Computed values

orthorhombic ScCdSn (No. 65); DFT-r2SCAN; unscreened plasma energy of free electrons 4.15 eV; least unscreened plasma energy over polarisations 3.81 eV; lowest plasmon 12.87 eV; plasmonic quality −ε1/ε2 at 633 nm 0.18; sunlight absorbed by an opaque piece 40 %; daylight through a 10 nm film 19 %
BaCa2Ag2 (I4/mmm); DFT-r2SCAN; unscreened plasma energy of free electrons 3.40 eV; least unscreened plasma energy over polarisations 3.30 eV; lowest plasmon 7.91 eV; plasmonic quality −ε1/ε2 at 633 nm 1.8; sunlight absorbed by an opaque piece 30 %; daylight through a 10 nm film 56 %
tetragonal Ca2CuAu3Ga4 (No. 115); DFT-r2SCAN; unscreened plasma energy of free electrons 5.53 eV; least unscreened plasma energy over polarisations 3.83 eV; lowest plasmon 11.83 eV; plasmonic quality −ε1/ε2 at 633 nm 0.64; sunlight absorbed by an opaque piece 28 %; daylight through a 10 nm film 29 %
La4RhPt2 (C2/m); DFT-r2SCAN; unscreened plasma energy of free electrons 3.17 eV; least unscreened plasma energy over polarisations 3.05 eV; lowest plasmon 11.24 eV; sunlight absorbed by an opaque piece 47 %; daylight through a 10 nm film 32 %; width of hyperbolic range 0.00 eV
monoclinic Ca3Ni4Si2 (No. 12); DFT-r2SCAN; unscreened plasma energy of free electrons 4.12 eV; least unscreened plasma energy over polarisations 1.57 eV; lowest plasmon 13.36 eV; plasmonic quality −ε1/ε2 at 633 nm 0.15; sunlight absorbed by an opaque piece 42 %; daylight through a 10 nm film 35 %
Cu10Al3 (P63/m); DFT-r2SCAN; unscreened plasma energy of free electrons 7.13 eV; least unscreened plasma energy over polarisations 6.18 eV; lowest plasmon 13.84 eV; plasmonic quality −ε1/ε2 at 633 nm 2.4; sunlight absorbed by an opaque piece 22 %; daylight through a 10 nm film 46 %
monoclinic Ni2Al9 (No. 14); DFT-r2SCAN; unscreened plasma energy of free electrons 4.83 eV; least unscreened plasma energy over polarisations 4.25 eV; lowest plasmon 17.31 eV; plasmonic quality −ε1/ε2 at 633 nm 0.28; sunlight absorbed by an opaque piece 28 %; daylight through a 10 nm film 9 %
NbWMo6 (P4/mmm); DFT-r2SCAN; unscreened plasma energy of free electrons 6.56 eV; lowest plasmon 11.07 eV; plasmonic quality −ε1/ε2 at 633 nm 0.04; sunlight absorbed by an opaque piece 34 %; daylight through a 10 nm film 15 %; width of hyperbolic range 0.00 eV